{"compound": "Nb₃VC₂N₂", "space_group": "#156", "method": "HSE12+SOC", "conventional cell volume (Z = 1) [Å³]": 83.20}
{"compound": "AlCuNiMo", "space_group": "#47", "method": "rSCAN", "unit cell volume (4 atoms) [Å³]": 51.79}
{"compound": "Na4Al3Si3O12(O2)", "space_group": "C2", "method": "r2SCAN meta-GGA", "unit cell volume (48 atoms) [Å³]": 682.6, "volume per atom [Å³]": 14.22}
{"compound": "RuScLa₂", "space_group": "#62", "method": "GGA-PBEsol", "cell volume (Z = 4) [Å³]": 417.0}
{"compound": "W₄Ta₈LiN₁₆", "space_group": "#123", "method": "r2SCAN meta-GGA", "volume of the unit cell [Å³]": 307.1, "number of atoms in the cell": 29}
{"compound": "RhYSr₂O₆", "space_group": "#14", "method": "r2SCAN meta-GGA", "unit cell volume [Å³]": 272.2, "number of formula units Z": 2, "volume per atom [Å³]": 13.61}
{"compound": "Al₂Ni", "space_group": "#164", "method": "PET-OMat-S (machine-learned potential)", "cell volume [Å³]": 41.40, "number of formula units Z": 1}
{"compound": "RuAg₃F₇", "space_group": "#8", "method": "SevenNet-l3i5 (machine-learned potential)", "volume of the unit cell (22 atoms) [Å³]": 343.2}
{"compound": "AlGa₃Sb₃As", "space_group": "#6", "method": "HISS", "unit cell volume [Å³]": 215.7, "number of formula units Z": 1}
{"compound": "Nb2VWAl2", "space_group": "C2/m", "method": "N12", "volume of the conventional unit cell [Å³]": 189.0, "number of formula units Z": 2}
{"compound": "Al₄Li₃KSe₆", "space_group": "#12", "method": "r²SCAN+rVV10", "conventional cell volume [Å³]": 635.9, "number of formula units Z": 2}
{"compound": "InLa₂Te", "space_group": "#63", "method": "r2SCAN meta-GGA", "cell volume (Z = 4) [Å³]": 541.6}
{"compound": "TiMgN₂", "space_group": "#166", "method": "DFT-LDA", "unit-cell volume (hexagonal axes) [Å³]": 114.5, "number of atoms in the cell": 12}
{"compound": "LiNa₂O₃", "space_group": "#8", "method": "MACE-MPA-0 (machine-learned potential)", "unit cell volume (24 atoms) [Å³]": 319.0, "volume per atom [Å³]": 13.29}
{"compound": "Y₄CaSrO₈", "space_group": "#38", "method": "GGA-PBEsol", "conventional cell volume (28 atoms) [Å³]": 398.2}
{"compound": "Ga2TeSe", "space_group": "P-3m1", "method": "r²SCAN+D3(BJ)", "unit cell volume [Å³]": 438.9, "number of formula units Z": 4}
{"compound": "SrCoO3", "space_group": "C2/m", "method": "r2SCAN meta-GGA", "cell volume [Å³]": 687.0, "number of atoms in the cell": 60, "volume per atom [Å³]": 11.45}
{"compound": "gamma-CuTi-type AgZr", "method": "MACE-MPA-0 (machine-learned potential)", "remark": "doubtful: it relaxed to a cell whose proportions differ from the given one's by over 8%", "unit cell volume [Å³]": 80.40, "number of atoms in the cell": 4, "volume per atom [Å³]": 20.10}
{"compound": "lorándite TlAsS₂", "method": "vdW-DF-cx", "unit cell volume (32 atoms) [Å³]": 802.2, "volume per atom [Å³]": 25.07}
{"compound": "HgSn4S8", "space_group": "R-3m", "method": "r²SCAN+rVV10", "volume of the unit cell (hexagonal axes, Z = 3) [Å³]": 930.5}
{"compound": "ZrSiO₄", "space_group": "#38", "method": "rigid-ion Morse (force field)", "cell volume (Z = 4) [Å³]": 584.6}
{"compound": "o-MnLiO₂", "method": "HSE06 hybrid DFT", "cell volume (Z = 2) [Å³]": 73.28}
{"compound": "MoOS", "space_group": "F-43m", "method": "GGA-PBE", "unit cell volume (Z = 4) [Å³]": 168.7, "volume per atom [Å³]": 14.06}
{"compound": "LiAs3O4Cl2", "space_group": "Cc", "method": "r²SCAN+rVV10", "unit cell volume (40 atoms) [Å³]": 662.0}